DFT results

Formula; Symmetry; Theory; Result
NaMoIn2F6; No. 225; PBEsol; "unit cell volume (40 atoms) 628.9 Å³; volume per atom 15.72 Å³"
Pb2CuCdO4; No. 123; PBE; "unit cell volume 137.6 Å³; number of atoms in the cell 8"
TaNbV3; Cm; r2SCAN; unit cell volume (10 atoms) 152.7 Å³
Co2ZnGe; No. 123; r2SCAN; unit cell volume (4 atoms) 46.52 Å³